Calculated properties

- Mg2AlNbO6 (I4/m): MACE-MPA-0 (machine-learned potential) unit cell volume 214.0 Å³, number of formula units Z 2, volume per atom 10.70 Å³
- RbLiSb2Cl8 (P-1): r2SCAN+rVV10 unit cell volume 347.3 Å³, number of formula units Z 1
- Sb5AlN3P3 (P3m1): r2SCAN unit cell volume (Z = 1) 300.0 Å³
- SnCd2STe2 (P-3m1): r2SCAN unit cell volume 159.9 Å³, number of formula units Z 1
- ordered GeS0.5Se1.5 (P-3m1): r2SCAN+rVV10 unit cell volume (12 atoms) 266.9 Å³
- Hf2Te3Se3 (Pm): HSE06+D3(BJ) unit cell volume 198.3 Å³, number of formula units Z 1, volume per atom 24.79 Å³
- PdAuGa (P-62m): r2SCAN unit cell volume 141.9 Å³, number of atoms in the cell 9
- HfNb2C2 (R-3m): PET-MAD-S 1.6 (machine-learned potential) unit cell volume (hexagonal axes, 15 atoms) 200.2 Å³, volume per atom 13.35 Å³
- Ti3TaZn2 (Pmmm): r2SCAN unit cell volume 96.90 Å³, number of atoms in the cell 6
- SnTcO4 (I4_1md): r2SCAN unit cell volume 278.6 Å³, number of formula units Z 4
- TiPtIn (P-62m): PBEsol unit cell volume (Z = 3) 155.8 Å³
- V2SiO6 (P2_1/m): r2SCAN+U unit cell volume (18 atoms) 196.0 Å³, volume per atom 10.89 Å³
- LaPb2NbO6 (P4/mmm): r2SCAN unit cell volume (10 atoms) 162.2 Å³
- Fr2AuCl4 (P4/mmm): r2SCAN+rVV10 unit cell volume 272.4 Å³, number of formula units Z 1, volume per atom 38.92 Å³
- K3Y3Sb4 (I-43d): r2SCAN unit cell volume (Z = 4) 1484 Å³, volume per atom 37.09 Å³
- MgBe2F6 (Ibam): HSE06 unit cell volume 486.0 Å³, number of atoms in the cell 36
- Ti3Al7 (C2/m): EAM (force field) unit cell volume 332.2 Å³, number of atoms in the cell 20
- WMoSi2C4 (P3m1): HSE06 unit cell volume 90.80 Å³, number of atoms in the cell 8
- Ti3MoRu4 (Pmmm): PBEsol unit cell volume (8 atoms) 113.8 Å³
- NaLaLiInCl6 (R3): rev-vdW-DF2 unit cell volume (hexagonal axes, Z = 3) 830.8 Å³
- SrAlGe (P-6m2): PET-OMAD-S (machine-learned potential) unit cell volume 73.97 Å³, number of atoms in the cell 3, volume per atom 24.66 Å³
- Hf3Ru3GeSi2 (P-62m): PBEsol unit cell volume 140.1 Å³, number of formula units Z 1
- NbRhPb (F-43m): r2SCAN unit cell volume 244.5 Å³, number of formula units Z 4
- Sc5Sn3 (P6_3/mcm): PBEsol unit cell volume (16 atoms) 361.8 Å³